CaLa3Zn2 (P4/mmm); r2SCAN; mean Bader atomic volume of calcium: 23.4 Å^3; mean Bader atomic volume of lanthanum: 33.5 Å^3; mean Bader atomic volume of zinc: 29.6 Å^3
Th5Sc3 (P4/mmm); r2SCAN; mean Bader atomic volume of thorium: 37.3 Å^3; mean Bader atomic volume of scandium: 16.9 Å^3
FrBa2Cr2F11 (I4/mmm); r2SCAN+U; mean Bader atomic volume of francium: 40.4 Å^3; mean Bader atomic volume of barium: 23.1 Å^3; mean Bader atomic volume of chromium: 7.5 Å^3; mean Bader atomic volume of fluorine: 14.9 Å^3
In2VBr5 (Fmm2); r2SCAN+U+rVV10; mean Bader atomic volume of indium: 33.8 Å^3; mean Bader atomic volume of vanadium: 11.3 Å^3; mean Bader atomic volume of bromine: 36.5 Å^3
Ca4ScZn5 (P4/mmm); r2SCAN; mean Bader atomic volume of calcium: 15.3 Å^3; mean Bader atomic volume of scandium: 13.2 Å^3; mean Bader atomic volume of zinc: 31.2 Å^3
TmNiB4 (Pbam); r2SCAN; mean Bader atomic volume of thulium: 12.3 Å^3; mean Bader atomic volume of nickel: 9.9 Å^3; mean Bader atomic volume of boron: 8.4 Å^3
MgIn5Sn2 (Pbam); r2SCAN; mean Bader atomic volume of magnesium: 8.9 Å^3; mean Bader atomic volume of indium: 26.6 Å^3; mean Bader atomic volume of tin: 31.5 Å^3
PrAl2Si2 (P-3m1); r2SCAN; mean Bader atomic volume of praseodymium: 21.8 Å^3; mean Bader atomic volume of aluminum: 8.7 Å^3; mean Bader atomic volume of silicon: 33.7 Å^3
CaYAuTe2Se (Cmcm); r2SCAN+rVV10; mean Bader atomic volume of calcium: 14.9 Å^3; mean Bader atomic volume of yttrium: 15.6 Å^3; mean Bader atomic volume of gold: 24.8 Å^3; mean Bader atomic volume of tellurium: 38.4 Å^3; mean Bader atomic volume of selenium: 29.1 Å^3
Cs2Na2P2Se6 (C2/m); r2SCAN+rVV10; mean Bader atomic volume of cesium: 38.6 Å^3; mean Bader atomic volume of sodium: 10.9 Å^3; mean Bader atomic volume of phosphorus: 15.0 Å^3; mean Bader atomic volume of selenium: 40.2 Å^3
Sr2Bi2Ti2OF2 (I4/mmm); r2SCAN; mean Bader atomic volume of strontium: 18.0 Å^3; mean Bader atomic volume of bismuth: 41.4 Å^3; mean Bader atomic volume of titanium: 11.3 Å^3; mean Bader atomic volume of oxygen: 13.3 Å^3; mean Bader atomic volume of fluorine: 14.5 Å^3
Hf4VSn3 (I4/mcm); r2SCAN; mean Bader atomic volume of hafnium: 17.6 Å^3; mean Bader atomic volume of vanadium: 14.6 Å^3; mean Bader atomic volume of tin: 27.1 Å^3